According to r2SCAN+rVV10 with HSE06 band edges, Fd-3m MgAl2O4 (111) covered by P6_3/mmc BaNiO3 (10-10) has a band offset VBM(BaNiO3) − VBM(MgAl2O4) of -1.03 eV and a band offset CBM(BaNiO3) − CBM(MgAl2O4) of -5.10 eV.